Simulation summary

According to r2SCAN, Mn4Pd5Ag [Pmmm] has a resistivity times mean free path along worst axis of 45.1 ×10⁻¹⁶ Ω m².

At the HSE06 level, the antimony-vacancy pair (Sb_Ge–V_Ge) in rutile germania (remark: the host may rearrange around Sb_Ge–v_Ge(0); the host may rearrange around v_Ge(-1); v_Ge can rearrange into a lower defect) shows a binding energy (positive if they attract) (Sb_Ge(+1) + v_Ge(-1) → Sb_Ge–v_Ge(0)) of 1.08 eV.

According to r2SCAN, Ti6Ge5 [Ibam] has an electrons per atom (filled shells, Ti 3d) of 3.0, a band centre from the Fermi level (filled shells, Ti 3d) of -1.78 eV, an electrons per atom (filled shells, Ge 4s) of 1.4, a band centre from the Fermi level (filled shells, Ge 4s) of -9.06 eV, an electrons per atom (filled shells, Ge 4p) of 3.1 and a band centre from the Fermi level (filled shells, Ge 4p) of -3.19 eV.

At the PBEsol level, ZrTa2Fe3 [P4/mmm] (-1.2% biaxial strain in the (001) plane) shows a lattice constant a of 3.005 Å, a lattice constant c of 9.432 Å, a density of 12.10 g/cm³, a mean distance to the nearest neighbour of 2.600 Å, a shortest distance from Fe to its first shell of neighbours of 2.553 Å and a longest distance from Fe to its first shell of neighbours of 3.005 Å.

According to HSE06, the aluminum-lanthanum pair (Al_Si–La_Zr) in zircon-type ZrSiO4 (remark: Al_Si–La_Zr(+2) can rearrange into a lower defect; the host may rearrange around Al_Si–La_Zr(+2)) has a binding energy (positive if they attract) (Al_Si(+1) + La_Zr(+1) → Al_Si–La_Zr(+2)) of 0.56 eV.

At the r2SCAN+U level, Ca15NiIr4O24 [P2] shows a nearest neighbours (Ir–O) of 1.98 Å, a nearest neighbours (Ni–O) of 2.11 Å and a nearest neighbours (Ca–O) of 2.29 Å.

According to r2SCAN, DySbO4 [P-1] has a lattice thermal conductivity along a at 300 K by the Boltzmann equation in r2SCAN of 6.01 W/(m K), a lattice thermal conductivity along b at 300 K by the Boltzmann equation in r2SCAN of 5.67 W/(m K), a lattice thermal conductivity along c at 300 K by the Boltzmann equation in r2SCAN of 4.01 W/(m K), a free path beyond which half of the heat is carried at 300 K by the Boltzmann equation in r2SCAN of 50.2 nm, a mean lattice thermal conductivity with one isotope of each element at 300 K by the Boltzmann equation in r2SCAN of 5.29 W/(m K) and a share of the heat-carrying phonons' scattering that is by four-phonon collisions at 300 K by the Boltzmann equation in r2SCAN of 6.0 %.

According to r2SCAN, AlBiV2O8 [P-1] (remark: doubtful) has a mean electron mass of 2.36 m_e.